Task: estimate the r2SCAN meta-GGA result for barium disulfide (Immm) (+3.6% (010) biaxial strain).
Answer: ΔE vs. the undeformed cell 13.43 meV per atom and half-trace of the in-plane stress tensor (compression negative) 1.873 GPa

Task: estimate the optPBE-vdW result for C18H19F2FeN6O3S2 (Cc).
Answer: total magnetic moment per atom 0.02 Bohr magnetons per atom

Task: estimate the N12 result for the (0 1 0) face of Ta5Mo (Cmmm) (film 6.9 angstroms in thickness).
Answer: surface energy σ 2.84 J m-2

Task: estimate the r2SCAN meta-GGA result for cubic perovskite BaRuO3 (Pm-3m) (at 600 K).
Answer: third-order force as a percentage of the second-order force for classical thermal displacements 28, 4ph percentage of the scattering rate of heat-carrying modes 16 and percentage contribution of tunneling to thermal conductivity 10

Task: estimate the r2SCAN meta-GGA result for Mn7Co5Po2 (Amm2).
Answer: magnetic polarization (J = μ_0M) from r2SCAN 0.00 T

Task: estimate the r²SCAN with spin–orbit coupling result for C26H24N6O8 (P-1).
Answer: spin splitting of the valence band 0.00 meV, spin-splitting parameter α of the valence band 0.00 eV Å, conduction-band spin splitting 0.00 meV and CB spin-splitting coefficient α 0.00 eV Å

Task: estimate the r2SCAN meta-GGA result for karrooite (MgTi2O5) (Cmcm).
Answer: hole eff. mass (c direction) 1.0 m_e, hole effective mass along a 3.8 m_e and hole effective mass along [010] 5.9 m_e

Q: What does r2SCAN meta-GGA give for EuAgMo2O8 (I-4)?
A: The effective mass of electrons is 30.00 m_e.

Q: What does r²SCAN+rVV10 with HSE06 band edges give for a zinc oxide (10-10) [P6_3mc]/zinc metasilicate (110) [C2/c] stack?
A: The band offset VBM(ZnO) − VBM(ZnSiO3) is 1.40 eV and the band offset CBM(ZnO) − CBM(ZnSiO3) is -1.63 eV.

Q: What does GGA-PBEsol give for Au2ZnSb (R3m)?
A: The (ρλ)_avg over directions is 11.27 10⁻¹⁶ Ω m², the in-plane ρ0 × λ (⊥ c) is 9.838 10⁻¹⁶ Ω m², the ρλ along the c-axis is 15.88 10⁻¹⁶ Ω m² and the Poisson's ratio (Hill) is 0.432.

Task: estimate the r²SCAN+rVV10 result for CdNpCl6 (C2/m).
Answer: effective mass of electrons 33.00 m_e

Task: estimate the r2SCAN meta-GGA result for CaRh6P4 (P-6m2).
Answer: principal EFG component Vzz at the Ca site -1.01 ×10²¹ V/m², asymmetry parameter of the electric field gradient at Ca 0.00, abs(CQ) for Ca 0.995 MHz and highest zero-field quadrupole resonance frequency of the Ca nuclei 0.213 MHz